Computed values

Q: What does r2SCAN+rVV10 give for monoclinic KTiO(NO<sub>3</sub>)<sub>3</sub> (P2<sub>1</sub>)?
A: The lowest zone-center optical phonon frequency is 40 cm^-1 and the highest Γ-point phonon frequency including LO–TO splitting is 1635 cm^-1.